First-principles data

* MgCd3S2Se2 [R-3m, #166]: PET-OMAD-S (machine-learned potential) unit cell volume (hexagonal axes) 491.1 Å³, number of formula units Z 3
* CuInGeSe4 [I-4, #82]: r²SCAN+rVV10 volume of the unit cell 341.2 Å³, number of atoms in the cell 14
* TiVSi4 [Amm2, #38]: revPBE unit cell volume (12 atoms) 167.4 Å³
* Pd15AgBi4 [P4/mmm, #123]: r²SCAN unit cell volume 337.8 Å³, number of formula units Z 1
* WPt5 [P-62m, #189]: r²SCAN volume of the conventional unit cell (6 atoms) 91.55 Å³
* MoCo4Ni3 [P-4m2, #115]: MACE-MPA-0 (machine-learned potential) unit cell volume (Z = 1) 90.87 Å³
* Rb2YScSe3S [Pm, #6]: SevenNet-0 (machine-learned potential) unit cell volume 231.9 Å³, number of atoms in the cell 8
* SrSnP [P21/m, #11]: GGA-PBEsol cell volume (Z = 2) 162.9 Å³
* BaNbBiO6 [P312, #149]: r²SCAN+D3(BJ)-ATM volume of the unit cell 148.2 Å³, number of atoms in the cell 9, volume per atom 16.46 Å³
* AlTiTa [P4/nmm]: r²SCAN volume of the conventional unit cell (Z = 2) 102.2 Å³
* YHfSn [P4/nmm]: GGA-PBEsol unit cell volume 149.6 Å³, number of formula units Z 2
* Ti5Mo [P-3m1]: GGA-PBEsol unit cell volume 96.22 Å³, number of formula units Z 1
* zinc-blende BP [F-43m, #216]: GGA-PBE unit-cell volume 93.86 Å³, number of atoms in the cell 8, volume per atom 11.73 Å³
* MgTiF6 [Imma, #74]: r²SCAN cell volume V (Z = 4) 562.2 Å³
* HfTi2FeOs2Al6 [Imm2]: GGA-PBEsol volume of the conventional unit cell 343.5 Å³, number of atoms in the cell 24
* Ni3CuSn2 [P-6m2]: GGA-PBE volume of the conventional unit cell (Z = 1) 86.79 Å³